Computed values

Ba₂Se₃ (C2/m, no. 12) was studied in r²SCAN+rVV10 shifted to the HSE06 gap, where its theoretical onset above band gap equals 0.28 eV, its onset of direct absorption at 10 per μm equals 2.75 eV, its direct absorption at 589 nm equals 0.00 per μm and its efficiency of an ideal solar cell 0.5 μm thick by direct absorption equals 14.1 %.